Task: estimate the DFT (LDA) result for Ni$_6$AgSb (P-6m2) (remark: doubtful).
Answer: cell volume (Z = 1) 94.43 Å³

Task: estimate the r2SCAN+rVV10 result for orthorhombic GeS (Pnma).
Answer: cell volume 168.6 Å³ and number of atoms in the cell 8

Task: estimate the PBE+D3(BJ) result for Mg$_3$Zn$_2$S$_5$ (I4/mmm).
Answer: cell volume (20 atoms) 332.8 Å³

Q: What does DFT-r2SCAN give for Ca$_4$IrCu (C2/c)?
A: The cell volume is 669.4 Å³ and the number of formula units Z is 4.

Task: estimate the DFT (LDA) result for BaSrMgMoO$_6$ (F-43m).
Answer: cell volume 495.1 Å³ and number of formula units Z 4

Task: estimate the DFT-PBEsol result for Bi$_2$ScAlO$_6$ (R3).
Answer: cell volume (hexagonal axes) 367.3 Å³ and number of formula units Z 3

Q: What does MACE-MPA-0 (machine-learned potential) give for LaIrSbO$_6$ (P-31c)?
A: The cell volume (18 atoms) is 255.4 Å³.

Q: What does DFT-r2SCAN give for CaAl$_2$SnO$_6$ (R32)?
A: The cell volume (hexagonal axes) is 299.5 Å³ and the number of atoms in the cell is 30.

Q: What does DFT-PBEsol give for Hf$_4$SnBN$_4$ (I4/m)?
A: The cell volume (Z = 2) is 244.6 Å³.

Task: estimate the DFT-r2SCAN result for In$_3$Ga$_5$ (P4/mmm).
Answer: cell volume 168.8 Å³ and number of formula units Z 1

Task: estimate the DFT-PBEsol result for Zr$_3$N$_4$ (R-3m).
Answer: cell volume (hexagonal axes, 21 atoms) 252.9 Å³ and volume per atom 12.04 Å³

Task: estimate the rVV10 result for GaSBr (Pmn2$_1$).
Answer: cell volume (Z = 2) 155.0 Å³